First-principles data

[rVV10] Ti2SiSbTe2 (P-4m2), on the lattice of Ti2SiAsTe2: density of states within about 0.2 eV of the Fermi level = 0.458 states/eV per atom, shear modulus (Hill average) = 36.58 GPa, Young's modulus (Hill average) = 92.97 GPa, elastic constant C11 = 183.3 GPa, elastic constant C12 = 83.55 GPa, elastic constant C13 = 33.75 GPa
[WC] Ta₃CrW₂C₃ (P3m1, no. 156): density of states within about 0.2 eV of the Fermi level = 0.399 states/eV per atom
[LDA] CuTa2Sb3 (P-4m2): density of states within about 0.2 eV of the Fermi level = 0.541 states/eV per atom, shear modulus (Hill average) = 85.52 GPa, Young's modulus (Hill average) = 215.2 GPa, elastic constant C11 = 218.0 GPa, elastic constant C12 = 115.1 GPa, elastic constant C13 = 99.66 GPa
[HSE06] Zn₂NI (P6₃/mmc, no. 194), at 0.5 GPa: density of states within about 0.2 eV of the Fermi level = 0.052 states/eV per atom
[LDA] Ti₃WRu₃Co (P4mm, no. 99): density of states within about 0.2 eV of the Fermi level = 0.757 states/eV per atom, spin polarisation near the Fermi level = -7.96 %, largest spin moment on one atom = 1.092 μB
[PBEsol] PtAgCu6 (P4/mmm) (remark: doubtful): density of states within about 0.2 eV of the Fermi level = 0.290 states/eV per atom
[HSE06] Ti₃Rh₂Pt (P4/mmm, no. 123), on the lattice of Sc3Rh2Pt: density of states within about 0.2 eV of the Fermi level = 1.109 states/eV per atom
[PBEsol] Ba₂IrZnO₆ (Fm-3m, no. 225), -2% biaxial strain in the (001) plane (remark: not the ground state; doubtful: two programs disagree under PBEsol): density of states within about 0.2 eV of the Fermi level = 0.387 states/eV per atom
[PBEsol] WTiSi₃C₅ (P3m1, no. 156), -2.4% uniaxial strain along [11-20], other dimensions held (remark: doubtful: the cells may differ in a second way, such as a distortion that only some of them made, so their differences needn't come from the stated change): density of states within about 0.2 eV of the Fermi level = 0.246 states/eV per atom, energy relative to the unstrained cell = 4.900 meV/atom, uniaxial stress, positive in tension = -8.412 GPa
[LAK] V₂B (I4/mcm, no. 140): density of states within about 0.2 eV of the Fermi level = 0.545 states/eV per atom
[LDA] Zr₂VFe₃ (R-3m, no. 166) (remark: doubtful: it relaxed to a cell whose proportions differ from the given one's by over 8%): density of states within about 0.2 eV of the Fermi level = 1.075 states/eV per atom, spin polarisation near the Fermi level = -17.02 %, largest spin moment on one atom = 0.338 μB
[LDA] CoB (Pnma, no. 62), +1.5% biaxial strain in the (100) plane, other dimensions held: density of states within about 0.2 eV of the Fermi level = 0.206 states/eV per atom
[HISS] YFePdSi₂ (I-4m2, no. 119): density of states within about 0.2 eV of the Fermi level = 0.220 states/eV per atom
[r2SCAN] SrPt2Ge (P63/mmc), (10-10) surface, 7.5 Å film (remark: doubtful): density of states within about 0.2 eV of the Fermi level = 0.511 states/eV per atom
[HISS] HfVGa (Imma, no. 74): density of states within about 0.2 eV of the Fermi level = 0.633 states/eV per atom
[r2SCAN+SOC] TiRh₄Zn₂Ge (P4/mmm, no. 123), +2% biaxial strain in the (001) plane, other dimensions held: density of states within about 0.2 eV of the Fermi level = 0.325 states/eV per atom